DFT results

According to HSE06, the gallium–oxygen complex (Ga_As–O_As) in ZB GaAs (remark: shallow levels aren't counted) has a highest stable charge state of 1 e and a lowest charge at which the defect is stable of -1 e.

According to HSE06, the germanium–zinc complex (Ge_Ga–Zn_Ga) in beta-Ga2O3 (remark: shallow levels aren't counted) has a highest stable charge state of 2 e and a lowest charge at which the defect is stable of 0 e.

According to HSE06, substitutional platinum (Pt_Si) in diamond cubic Si [Fd-3m] (remark: shallow levels aren't counted) has a highest stable charge state of 2 e and a lowest charge at which the defect is stable of -1 e.